Computed values

| formula | symmetry | method | remark | result |
|---|---|---|---|---|
| monoclinic tin chromium sulfide (Sn2Cr3S8) | C2/m | GGA-PBEsol | another spin order may be lower | magnetic moment 8.01 μB/formula unit |
| tetragonal cadmium beryllium telluride (Cd4BeTe5) | I-4 | r2SCAN+rVV10 | - | magnetic moment per formula unit 0.00 μB |
| Sr3CoO6 | C2/m | DFT-LDA | another spin order may be lower | net moment per formula unit 2.97 μB |
| rhombohedral intermetallic HfPt2Be8 | R3m | GGA-PBEsol | - | total magnetic moment 0.00 μB per formula unit |
| hexagonal barium yttrium uranium oxide (Ba3Y2UO9) | P63/mmc | r2SCAN meta-GGA | - | magnetic moment per formula unit 0.00 μB |
| CaZrO3 | R-3 | r2SCAN+rVV10 | - | total magnetic moment 0.00 μB/formula unit |
| 2H-VSe2 | P63/mmc | DFT-LDA | - | net magnetic moment 0.49 μB per formula unit |
| hexagonal intermetallic CoAg | P-6m2 | GGA-PBE | another spin order may be lower | total magnetic moment 1.72 μB per formula unit |
| tetragonal intermetallic Pt2CoGa | I4/mmm | r2SCAN meta-GGA | - | magnetic moment 2.19 μB/formula unit |
| cubic intermetallic Zr3Al | Pm-3m | r2SCAN+D3 | - | net magnetic moment 0.00 μB/formula unit |
| CrSCl | P3m1 | DFT-LDA | - | total spin moment per formula unit 3.0 μB |
| Ti4Cu3Ag3 | Amm2 | r2SCAN meta-GGA | not the ground state | total spin moment per formula unit 3.19 μB |
| tetragonal Hg2GeSe4 | I-4 | r2SCAN+rVV10 | - | net magnetic moment 0.00 μB/formula unit |
| monoclinic LiYO2 | P21/c | r2SCAN meta-GGA | - | total magnetic moment 0.00 μB per formula unit |
| cubic intermetallic FeCo2Zn | Fm-3m | GGA-PBEsol | - | magnetic moment 4.74 μB/formula unit |
| cubic elpasolite Cs2NaYF6 | - | r2SCAN meta-GGA | - | total magnetic moment per formula unit 0.00 μB |
| cubic Ca3Lu2Ge3O12 | Ia-3d | r2SCANh | - | total magnetic moment 0.00 μB per formula unit |
| monoclinic CaLaFeTaO6 | Pc | r2SCAN meta-GGA | - | total magnetic moment 0.00 μB per formula unit |
| triclinic CrGe2F6 | P-1 | HISS | another spin order may be lower | total spin moment per formula unit 4.00 μB |
| hexagonal Hg3AsSe4Br | P63mc | r2SCAN+rVV10 | - | magnetic moment 0.00 μB/formula unit |
| NaCu(SO4)F | C2/c | r2SCAN meta-GGA | - | total magnetic moment 0.00 μB per formula unit |
| tetragonal potassium gallium telluride (KGaTe2) | I-42d | r2SCAN+rVV10 | - | M_tot per f.u. 0.00 μB |
| rhombohedral Be2SiO4 | R-3 | r2SCAN meta-GGA | - | magnetic moment 0.00 μB per formula unit |
| BaCa2MgCd5AsP5 | P3m1 | r2SCAN meta-GGA | - | total spin moment 0.00 μB per formula unit |